| Compound | Space group | Theory | Calculated bandgap energy [eV] |
|---|---|---|---|
| IrSbTe | P2_13, cubic | HSE06 hybrid DFT | 1.26 |